ZnNi2FeC in P4/mmm; r²SCAN; n(Fe 3d) per atom summed over filled states: 6.7; EF-referenced center of mass of the occupied Fe 3d partial DOS: -2.71 eV; n(Ni 3d) per atom summed over filled states: 8.8; EF-referenced center of mass of the occupied Ni 3d partial DOS: -2.13 eV; n(Zn 3d) per atom summed over filled states: 10; EF-referenced center of mass of the occupied Zn 3d partial DOS: -7.26 eV